[r2SCAN shifted to the HSE06 gap] CsMn4As3 (P4/mmm, #123): long-wavelength refractive index = 3.03, high-frequency dielectric constant = 9.17, optical constant n at 589 nm = 3.53, static electronic birefringence = 0.302, 589 nm birefringence = 0.032, direct absorption onset at α = 1 μm⁻¹ = 1.22 eV
[r2SCAN+U shifted to the HSE06 gap] ZnMn3F8 (C222, #21): long-wavelength refractive index = 1.45, high-frequency dielectric constant = 2.10, optical constant n at 589 nm = 1.46, static electronic birefringence = 0.027, 589 nm birefringence = 0.029, Vd = 70
[r2SCAN+rVV10 shifted to the HSE06 gap] InPSe3S (P1, #1): long-wavelength refractive index = 2.55, high-frequency dielectric constant = 6.50, optical constant n at 589 nm = 2.75, static electronic birefringence = 0.101, 589 nm birefringence = 0.106, direct absorption onset at α = 1 μm⁻¹ = 2.97 eV
[r2SCAN shifted to the HSE06 gap] SrYCuSeS2 (Cmcm, #63): long-wavelength refractive index = 2.42, high-frequency dielectric constant = 5.88, optical constant n at 589 nm = 2.58, static electronic birefringence = 0.085, 589 nm birefringence = 0.106, direct absorption onset at α = 1 μm⁻¹ = 2.85 eV
[r2SCAN+rVV10 shifted to the HSE06 gap] C12H8Br2O2S (C2/c, #15): long-wavelength refractive index = 1.83, high-frequency dielectric constant = 3.34, optical constant n at 589 nm = 1.88, static electronic birefringence = 0.127, 589 nm birefringence = 0.151, Vd = 21
[r2SCAN+rVV10 shifted to the HSE06 gap] C22H24N2NiO8 (P-1, #2): long-wavelength refractive index = 1.87, high-frequency dielectric constant = 3.49, optical constant n at 589 nm = 1.96, static electronic birefringence = 0.586, 589 nm birefringence = 0.751, direct absorption onset at α = 1 μm⁻¹ = 3.14 eV
[r2SCAN shifted to the HSE06 gap] SnTaF7 (P21/m): long-wavelength refractive index = 1.71, high-frequency dielectric constant = 2.92, optical constant n at 589 nm = 1.74, static electronic birefringence = 0.017, 589 nm birefringence = 0.018, Vd = 38
[r2SCAN shifted to the HSE06 gap] Mg2Nb2O7 (P-1, #2): long-wavelength refractive index = 1.95, high-frequency dielectric constant = 3.80, optical constant n at 589 nm = 1.99, static electronic birefringence = 0.069, 589 nm birefringence = 0.072, Vd = 33
[r2SCAN shifted to the HSE06 gap+SOC] BiCuO2 (R-3m, #166): long-wavelength refractive index = 2.40, high-frequency dielectric constant = 5.74, optical constant n at 589 nm = 2.57, static electronic birefringence = 0.157, 589 nm birefringence = 0.211, direct absorption onset at α = 1 μm⁻¹ = 2.63 eV
[r2SCAN shifted to the HSE06 gap+SOC] ordered Cs0.5Rb1.5MgPb (Pm, #6): long-wavelength refractive index = 3.65, high-frequency dielectric constant = 13.3, optical constant n at 589 nm = 2.60, static electronic birefringence = 0.736, 589 nm birefringence = 0.830, direct absorption onset at α = 1 μm⁻¹ = 0.49 eV
[r2SCAN+U shifted to the HSE06 gap] Tl2VF6 (C2/m, #12): long-wavelength refractive index = 1.78, high-frequency dielectric constant = 3.18, optical constant n at 589 nm = 1.82, static electronic birefringence = 0.048, 589 nm birefringence = 0.051, Vd = 33
[r2SCAN+rVV10 shifted to the HSE06 gap] C16H24AgKN4O12 (I4/m): long-wavelength refractive index = 1.70, high-frequency dielectric constant = 2.90, optical constant n at 589 nm = 1.74, static electronic birefringence = 0.131, 589 nm birefringence = 0.128, Vd = 23